MgVF5 in C2/c, no. 15 was studied in LDA+U, where its unit cell volume (28 atoms) equals 334.6 Å³.
Within r2SCAN meta-GGA, W2Co3Si in P63/mmc is found to have a unit cell volume (12 atoms) of 141.8 Å³ and a volume per atom of 11.82 Å³.